Q: What does r²SCAN give for tetragonal ScRh4Al3 (P4/mmm, #123)?
A: The interband ε2 (3 eV) is 11 and the interband ε2 (5 eV) is 9.4.

Q: What does r2SCAN+rVV10 give for LaAgGeTe3 (P21/m)?
A: The bulk modulus is 40 GPa.

Q: What does r2SCAN+rVV10 give for a triclinic C22H4O2F8(11-2) slab (P-1, #2)?
A: The surface energy is 0.13 J/m2.

Task: estimate the r²SCAN result for tetragonal Ba6Zn2MnHfMo2O18 (I4/mmm, #139).
Answer: density 6.94 g/cm³, energy above competing phases 25 meV/atom and cohesive energy 5.66 eV/atom

Q: What does r²SCAN give for hexagonal YMg3Cu2 (P63/mmc, #194)?
A: The volume is 19.4 Å³/atom.

Q: What does PET-OMAD-S (machine-learned potential) give for monoclinic Ti5Al2 (C2/m, #12) (external pressure of 6 GPa) (remark: without LO-TO splitting)?
A: The top optical phonon is 345 cm-1.

Q: What does r2SCAN+rVV10 and r2SCAN give for monoclinic LiOH·H2O (C2/m, #12)?
A: The electron Frohlich coupling is 1.98, the electron polaron binding is 211 meV, the electron polaron mass is 0.81 m_e, the hole Frohlich coupling is 5.82 and the mean longitudinal polar phonon is 104 meV.

Q: What does r²SCAN give for a rhombohedral Zr2Ru3Sb2(01-12) slab (R3m, #160) (outermost layer 2 Sb, subsurface 2 Ru)?
A: The work function is 4.78 eV.

Task: estimate the r²SCAN result for the 4H-SiC–a-AlYO3 interface (remark: a learned potential made the glass).
Answer: insulator density 4.063 g/cm³ and insulator's optical permittivity 3.221

Task: estimate the HSE06 result for the N(O)–Ca(Al) complex in alpha-Al2O3 (remark: shallow levels aren't counted).
Answer: lowest stable charge -2 e

Task: estimate the HSE06 + SOC result for n-type conduction in rhombohedral ZrBr (R-3m, #166).
Answer: highest power factor over relaxation time (300 K) 33 ×10¹⁰ W/(m K² s), highest power factor over relaxation time (600 K) 57 ×10¹⁰ W/(m K² s) and highest power factor over relaxation time (900 K) 59 ×10¹⁰ W/(m K² s)

Q: What does evGW0@r2SCAN give for triclinic Cs2Bi2O5 (P1, #1) (under uniaxial strain of -2.25% in the [100] direction)?
A: The theoretical band gap is 3.27 eV.

Task: estimate the r²SCAN result for tetragonal CoNi5As (P4/mmm, #123).
Answer: electrons per atom (filled shells, Co 3d) 7.6, band centre from the Fermi level (filled shells, Co 3d) -3.12 eV, electrons per atom (filled shells, Ni 3d) 8.9, band centre from the Fermi level (filled shells, Ni 3d) -2.20 eV, electrons per atom (filled shells, As 4s) 1.6 and band centre from the Fermi level (filled shells, As 4s) -12.67 eV

Q: What does PBEsol give for CTiV (P3m1) (3 + 3 superlattice)?
A: The volume is 11.6 Å³/atom.

Q: What does PBEsol give for monoclinic In6S7 (P21/m, #11) ((001) plane strained biaxially by +1.5%, remaining dimensions unchanged)?
A: The energy relative to the unstrained cell is 3.368 meV/atom and the mean in-plane stress, positive in tension is 1.618 GPa.

Task: estimate the r2SCAN+U+rVV10 result for monoclinic Cr(NH3)2F3 (C2/m, #12).
Answer: energy above hull 3 meV/atom and density 2.45 g/cm³

Q: What does the Bethe-Salpeter equation (on r2SCAN's bands, from G0W0's gap) give for Na2CdF4 (Fd-3m) (gap: G0W0)?
A: The theoretical photon energy of the first bright exciton (counted from G0W0's gap) is 6.52 eV.

Q: What does Boltzmann equation in r2SCAN give for orthorhombic ZnSiN2 (Pna21)?
A: The share of the lattice thermal conductivity that is tunnelling between modes at 300 K by the Boltzmann equation in r2SCAN is 0.41 %, the ratio of the best direction's lattice thermal conductivity to the worst's at 300 K by the Boltzmann equation in r2SCAN is 1.19, the lattice thermal conductivity in its worst direction at 300 K by the Boltzmann equation in r2SCAN is 50.73 W/(m K), the mean width of the phonons, as a share of their frequency, at 300 K by the Boltzmann equation in r2SCAN is 0.75 % and the mean lattice thermal conductivity in r2SCAN at 300 K is 54.38 W/(m K).

Task: estimate the PET-MAD-S 1.6 (machine-learned potential) result for monoclinic Sr3Zn2P4 (C2/m, #12).
Answer: bulk modulus 55 GPa

Q: What does r²SCAN give for cubic YbBe13 (Fm-3c, #226)?
A: The bulk modulus is 107 GPa.

Q: What does vdW-DF-cx give for hexagonal Mo3GaC2 (P63/mmc, #194)?
A: The density of states within about 0.4 eV of the Fermi level is 0.671 states/eV per atom.

Q: What does HSE06 + SOC give for cubic SiP2?
A: The undoped Seebeck coefficient with scattering by density of states (300 K) is 4 μV/K, the undoped Seebeck coefficient with scattering by density of states (600 K) is -17 μV/K and the undoped Seebeck coefficient with scattering by density of states (900 K) is -30 μV/K.

Q: What does MACE-MPA-0 (machine-learned potential) give for CoNi5Si3 (Amm2) (remark: without LO-TO splitting)?
A: The top optical phonon is 379 cm-1.

Task: estimate the r²SCAN result for orthorhombic La7GdO12 (I212121, #24).
Answer: highest mode slope 5.9 cm-1/GPa, highest mode Gruneisen parameter 1.38, least Gruneisen parameter of modes from 50 cm-1 -1.4 and bulk modulus 121 GPa